CuCd2O3 (C2/c)
functional: r2SCAN+U
average volume per atom: 12.2 Å^3/atom

ZrAuCu₄ (F4̄3m), -0.8% (111) biaxial strain
functional: HSE06
average volume per atom: 13.9 Å^3/atom

Nb₂TiMo (Fm3̄m)
functional: SevenNet-0 (machine-learned potential)
arithmetic mean of the Voigt and Reuss shear moduli: 7.48 GPa
modulus of elasticity (Hill average): 22.13 GPa
elastic modulus C11: 210.9 GPa
elastic modulus C12: 161.7 GPa
elastic modulus C44: 2.36 GPa
Hill-averaged Poisson ratio: 0.479

Y₂MnS₄ (Fd3̄m), +1% uniaxial deformation along [001]
functional: PBEsol+DMFT
largest screened d-shell local moment in the paramagnetic phase: 4.747 Bohr magnetons
maximum instantaneous local moment of a d shell: 4.774 Bohr magnetons

SrMnZnP (P4/nmm)
functional: HSE06
remark: doubtful
ΔHf: -0.53 eV per atom

ErI₂Br (C2/m)
functional: r2SCAN+rVV10
NN Er–Br separation: 2.77 Å
NN Er–I separation: 2.99 Å

Ge₄Se₃S (P1̄), Sᵢ, defect formation energy minimized over growth conditions
functional: r2SCAN+rVV10 with HSE06 band edges
remark: further charges may be stable
formation energy ΔEf with the Fermi level at the center of the bandgap: 1.74 eV

MgAgAs-type ErNiSb
functional: r2SCAN
bulk elastic modulus: 103 GPa

MgSiAsP (I212121)
functional: HSE06 with spin-orbit coupling where it matters, at 300 K
HSE06 hole DOS mass: 0.42 mₑ

Tl₂Mn₃Cl₈ (C2/m)
functional: r2SCAN+U+rVV10
calculated smallest direct band-gap energy Eg,dir: 4.07 eV
calculated electronic band gap Eg with SOC included: 3.75 eV

gallium antimonide
functional: PBEsol
average volume per atom: 28.5 Å^3/atom

LaNiP (P6₃/mmc)
functional: r2SCAN
DOS(EF): 0.50 per eV per atom

Hf₃GeO₈ (I4̄2m), Al_Ge
functional: DD-RSH-CAM
transition level (3+/+) above Ev: 1.41 eV
transition level (3+/+) below Ec: 6.09 eV
transition level (+/-) above Ev: 1.70 eV
transition level (+/-) below Ec: 5.81 eV

MnIn₂SnO₆ (R3), +1.5% (101̄0) biaxial strain
functional: PBEsol+DMFT
largest screened d-shell local moment in the paramagnetic phase: 4.853 Bohr magnetons
maximum instantaneous local moment of a d shell: 4.867 Bohr magnetons

SrAgRu₂O₈ (C2/m)
functional: r2SCAN
mean net atomic charge of Ag from Bader analysis: 0.95 e
mean net atomic charge of Sr from Bader analysis: 1.71 e
mean net atomic charge of Ru from Bader analysis: 2.16 e
mean net atomic charge of O from Bader analysis: -0.87 e

Sr₃Mg₆Zn₅ (Pmmn)
functional: r2SCAN
ρλ product along the least favorable axis: 38.3 ×10⁻¹⁶ Ω m²

NiAlAm3S7 (P63)
functional: r2SCAN
VBM offset between the two spin channels: 0.41 eV
opposite-spin CBM relative to the overall CBM: 0.92 eV

TlCu₂SbSe₄ (P3₁21)
functional: HSE06
calculated smallest direct band-gap energy Eg,dir: 0.91 eV

VRh (P4/mmm), at 12 GPa
functional: HSE06
calculated bandgap: 0.00 eV

Ca₂Ni₂GeSi (P4mm)
functional: r2SCAN
rigidity modulus: 40.5 GPa
Young's modulus: 101 GPa
Poisson coefficient: 0.25
ρ_calc: 4.41 g/cm³
bulk modulus B: 66.0 GPa
Ranganathan–Ostoja-Starzewski anisotropy index: 0.36

NH4LuP2O7 (P21/c)
functional: r2SCAN
hole eff. mass (b direction): 14 mₑ
mh* at 3° from [101]: 15 mₑ
mh* at 10° from [101̄]: 35 mₑ

La2OS2 (Pnma)
functional: r2SCAN
distance to the convex hull: 8 meV atom⁻¹
cohesive energy (E_coh): 6.31 eV per atom
ρ_calc: 5.09 g/cm³

bixbyite In2O3 (Ia-3), Hf on In's site next to Zr on In's site
functional: r2SCAN
E_bind for Hf_In⁺ + Zr_In⁺ -> (Hf_In–Zr_In)²⁺ (positive if bound): -0.28 eV

Ca2Cu2Si (C2/c)
functional: r2SCAN
interband contribution to ε2 at 3 eV: 7.5
interband contribution to ε2 at 5 eV: 5.4